{"formula": "a-Co62B23Mo15", "xc": "DFT-r2SCAN", "remark": "a learned potential made the glass", "volumetric mass density [g/cm³]": 8.624, "average coordination number": 12.1, "avg. bond length [Å]": 2.446, "E_form [eV/atom]": 0.0349}
{"formula": "Zn16PO15", "sg": "Cm, #8", "xc": "B3LYP", "ρ_calc [g/cm³]": 5.37, "energy relative to competing phases [meV atom⁻¹]": 83}
{"formula": "RhCu2Ag2", "sg": "C2/m, #12", "xc": "DFT-r2SCAN", "ρ_calc [g/cm³]": 10.35, "mean distance to the closest neighbouring atom [Å]": 2.649, "unit-cell parameter a [Å]": 8.360, "b-axis length [Å]": 3.874, "unit-cell edge length c [Å]": 5.961, "conventional unit cell angle β [°]": 132.2}
{"formula": "ScMoSbO6", "sg": "Pbca", "xc": "r²SCAN+rVV10", "ρ_calc [g/cm³]": 5.09, "energy relative to competing phases [meV atom⁻¹]": 35, "atomisation energy per atom [eV/atom]": 5.78}